Calculations on Au8Zn3Ga2 (Cmmm) with r2SCAN meta-GGA yield an energy above the convex hull of 52 meV per atom, a cohesive energy (E_coh) of 3.02 eV atom⁻¹, a total DOS at the Fermi energy of 0.28 per eV per atom, a band-structure Sommerfeld coefficient γ_band of 8.5 mJ/(mol K²), a density ρ of 13.7 g/cc and a DFT+SOC formation energy of -0.141 eV atom⁻¹.

With r²SCAN+rVV10, we obtain for Ba2La3S6 (C2/m) an energy above the convex hull of 73 meV per atom, a cohesive energy (E_coh) of 5.66 eV atom⁻¹, a total DOS at the Fermi energy of 0.31 per eV per atom, a band-structure Sommerfeld coefficient γ_band of 7.9 mJ/(mol K²) and a density ρ of 4.33 g/cc.

With r2SCAN meta-GGA, we obtain for VCrRuGa (F-43m) an energy above the convex hull of 13 meV per atom, a cohesive energy (E_coh) of 4.66 eV atom⁻¹, a total DOS at the Fermi energy of 0.56 per eV per atom, a band-structure Sommerfeld coefficient γ_band of 5.32 mJ/(mol K²) and a density ρ of 8.46 g/cc.

With r2SCAN meta-GGA, we obtain for La3Mg3PdAu2 (P-62m) an energy above the convex hull of 6 meV per atom, a cohesive energy (E_coh) of 3.78 eV atom⁻¹, a total DOS at the Fermi energy of 0.81 per eV per atom, a band-structure Sommerfeld coefficient γ_band of 17.28 mJ/(mol K²), a density ρ of 7.30 g/cc and a DFT+SOC formation energy of -0.702 eV atom⁻¹.

Calculations on stoichiometric PdIn with r2SCAN meta-GGA yield a relative formation volume of -15.4 %, a formation energy relative to the pure elements of -110.6 kJ/mol and an energy above competing phases of 0.132 kJ/mol.

With DFT (PBEsol), we obtain for CaMgSn (P4/nmm) a lowest optical phonon frequency at Γ (imaginary shown as negative) of 76.61 1/cm, a mean linear thermal expansivity at room temperature of 16.57 ppm/K, a CTE perpendicular to c at room temperature of 17.03 ppm/K, a linear expansion coefficient α∥c at room temperature of 15.64 ppm/K, an overall Grueneisen parameter (T = 300 K) of 1.426 and an isobaric heat capacity at room temperature of 73.23 J/(mol K).

With r2SCAN meta-GGA, we obtain for Pt5TlAs (P4/mmm) an energy above the convex hull of 35 meV per atom, a cohesive energy (E_coh) of 4.94 eV atom⁻¹, a total DOS at the Fermi energy of 0.17 per eV per atom, a band-structure Sommerfeld coefficient γ_band of 2.73 mJ/(mol K²), a density ρ of 17.77 g/cc and a DFT+SOC formation energy of -0.129 eV atom⁻¹.

With r2SCAN meta-GGA, we obtain for KSmF4 (Pnma) a heat capacity at constant volume (50 K) of 24.0 J/(mol K), a heat capacity at constant volume (100 K) of 68.4 J/(mol K), a heat capacity at constant volume (200 K) of 116.4 J/(mol K), a heat capacity at constant volume (298 K) of 132.6 J/(mol K), a heat capacity at constant volume (600 K) of 145.2 J/(mol K) and a heat capacity at constant volume (1000 K) of 148.2 J/(mol K).

With DFT (PBEsol), we obtain for Hf3ZrCN3 (Pm-3m) a lowest optical phonon frequency at Γ (imaginary shown as negative) of 153.3 1/cm, a mean linear thermal expansivity at room temperature of 5.826 ppm/K, an overall Grueneisen parameter (T = 300 K) of 1.757, an isobaric heat capacity at room temperature of 157.28 J/(mol K) and an entropy S at T = 298.15 K of 161.20 J/(mol K).

Calculations on La2Rh2SiGeN2 (Imma) (at 5 GPa) with PBEsol+DMFT yield an electronic specific heat coefficient of 6.184 mJ/(mol K²).

With r2SCAN meta-GGA, we obtain for YbNiGe2 (Immm) an energy above the convex hull of 19 meV per atom, a cohesive energy (E_coh) of 4.24 eV atom⁻¹, a total DOS at the Fermi energy of 0.62 per eV per atom, a band-structure Sommerfeld coefficient γ_band of 5.80 mJ/(mol K²), a density ρ of 9.01 g/cc and a DFT+SOC formation energy of -0.650 eV atom⁻¹.

Calculations on Ni7Ge (P-6m2) (+3.6% biaxial strain in the (0001) plane, other dimensions held) with PBEsol+DMFT yield an electronic specific heat coefficient of 116.88 mJ/(mol K²).

Calculations on titanium monoboride (TiB) (I41/amd) with PBEsol+DMFT yield an electronic specific heat coefficient of 2.522 mJ/(mol K²). In the lab, TiB (Pnma) shows a Sommerfeld coefficient of 2.96 mJ/(mol K²).

With PET-OMAD-S (machine-learned potential), we obtain for BiAsO4 (I41/a) a lowest optical phonon frequency at Γ (imaginary shown as negative) of 80.25 1/cm, a mean linear thermal expansivity at room temperature of 9.572 ppm/K, an overall Grueneisen parameter (T = 300 K) of 1.489, an isobaric heat capacity at room temperature of 117.42 J/(mol K) and an entropy S at T = 298.15 K of 134.58 J/(mol K). Measurements on BiAsO4 (phase not stated) find a heat capacity of 121.12 J/(mol K) (298.15 K) and a standard entropy of 168.07 J/(mol K) (298.15 K).

Calculations on Zr2S (P-3m1) with PET-OMAD-S (machine-learned potential) yield a lowest optical phonon frequency at Γ (imaginary shown as negative) of 140.6 1/cm, a mean linear thermal expansivity at room temperature of 7.970 ppm/K, a CTE perpendicular to c at room temperature of 3.942 ppm/K, a linear expansion coefficient α∥c at room temperature of 16.02 ppm/K, an overall Grueneisen parameter (T = 300 K) of 1.446 and an isobaric heat capacity at room temperature of 68.40 J/(mol K).

With r2SCAN meta-GGA, we obtain for BaMg2AgZn (I4mm) an energy above the convex hull of 27 meV per atom, a cohesive energy (E_coh) of 2.14 eV atom⁻¹, a total DOS at the Fermi energy of 0.69 per eV per atom, a band-structure Sommerfeld coefficient γ_band of 8.10 mJ/(mol K²) and a density ρ of 4.54 g/cc.